Computed values

Q: What does r2SCAN shifted to the HSE06 gap give for BaAg(SO4)2 (C2/m)?
A: The n(0) is 1.84, the high-frequency relative permittivity is 3.40, the real refractive index (589 nm) is 2.28, the optical birefringence (λ → ∞) is 0.405, the birefringence (λ = 589 nm) is 1.291 and the direct optical absorption onset E$_{onset}$ at 1 μm⁻¹ is 2.28 eV.

Task: estimate the r2SCAN with HSE06 band edges result for NbTe2 on SiGe(110) (remark: this method failed its lab check).
Answer: n-type Schottky barrier 0.65 eV and p-type Schottky barrier 0.38 eV

Q: What does r²SCAN give for Sc$_4$NbN$_5$ (#71)?
A: The stiffness coefficient c$_{11}$ is 460 GPa, the stiffness coefficient c$_{12}$ is 117 GPa, the stiffness coefficient c$_{13}$ is 126 GPa, the stiffness coefficient c$_{22}$ is 497 GPa, the stiffness coefficient c$_{23}$ is 114 GPa and the stiffness coefficient c$_{33}$ is 466 GPa.

Q: What does r²SCAN give for substitutional nitrogen on the oxygen site (next to 5 Hf and 1 Zr) in Hf$_3$ZrO (#1) (1 out of 6)?
A: The ΔE$_{sub}$ is 1.63 eV.

Task: estimate the r²SCAN result for ordered Ba$_{0.5}$Sr$_{0.5}$Sn$_2$ (#10).
Answer: volume 34.5 A^3/atom

Q: What does r²SCAN give for K$_3$In$_2$RhO$_6$ (#12)?
A: The r²SCAN energy gap without spin-orbit interaction is 2.14 eV.

Q: What does r²SCAN give for TaPd$_{14}$Cu (#123)?
A: The width of the photon-energy range with hyperbolic dispersion is 0.00 eV and the ⟨ε$_2$^inter⟩ (800–2500 nm) is 59.

Task: estimate the r2SCAN+rVV10 result for CsLaTe$_4$ (#125) (elements: metals).
Answer: lowest antisite pair formation energy 2.86 eV

Q: What does r²SCAN give for V$_2$Zn (#69)?
A: The optical absorption per unit volume of a small spherical particle in water between 400 and 700 nm is 11 μm²/μm³ and the optical absorption per unit volume of a small spherical particle in water between 700 and 1350 nm is 5.0 μm²/μm³.

Q: What does DD-RSH-CAM give for substitutional nitrogen on the selenium site in CsYCdSe$_3$ (#63) (direct coordinates 0 0.94 0.25, Wyckoff symbol 4c)?
A: The (3+/2+) CTL above the VBM is 0.28 eV, the (3+/2+) CTL below the CBM is 3.50 eV, the (0/1-) CTL above the VBM is 1.11 eV and the (0/1-) CTL below the CBM is 2.67 eV.

Q: What does Boltzmann equation in r2SCAN+U, with Ru's mass set to 54.9 give for Ag$_2$CuRuO$_4$ (#10) (temperature: 300, mass of: Ru, mass: 54.9) (remark: without scattering by spins)?
A: The b-axis lattice thermal conductivity κ$_l$ at T = 300 K from Boltzmann transport theory in r2SCAN+U, with one element assigned a different mass is 5.27 W/mK and the κ$_L$ along c at 300 K (r2SCAN+U BTE, modified mass for one element) is 6.53 W/mK.

Task: estimate the r²SCAN result for NbSbO$_5$ (#15).
Answer: Nb 4d orbital occupancy per atom 2.5, niobium 4d band centre (filled states only, valence band top at zero) -3.99 eV, Sb 5s orbital occupancy per atom 0.6, antimony 5s band centre (filled states only, valence band top at zero) -8.68 eV, Sb 5p orbital occupancy per atom 1.0 and antimony 5p band centre (filled states only, valence band top at zero) -5.37 eV

Task: estimate the r²SCAN result for spodumene (LiAlSi$_2$O$_6$) (300 K).
Answer: phononic part of the thermal conductivity 4.7 W/mK, lattice thermal conductivity κ$_{pure}$ of isotopically pure material 4.7 W/mK, lattice thermal conductivity κ$_L$ for 100 nm grains 3.8 W/mK, thermal diffusivity due to phonons 1.8 mm²/s and C$_V$ 2.70 MJ/(m³ K)
When it is measured, the thermal conductivity is 5.65 W/(m K) (spodumene, 298 K, natural).

Task: estimate the r2SCAN+U result for SnGeVO$_6$ (#102) (300 K).
Answer: lattice thermal conductivity (κ$_l$) along [100] 15 W/mK, lattice thermal conductivity κ$_l$ in the b direction 15 W/mK and c-axis lattice thermal conductivity 18 W/mK

Task: estimate the r2SCAN+rVV10 result for ZrTe2 (C2/m).
Answer: ⟨ε$_2$^inter⟩ (800–2500 nm) 10

Task: estimate the PET-OMat-S (machine-learned potential) result for MgSiCo$_2$ (#225).
Answer: ΔE$_f$ -0.31 eV atom⁻¹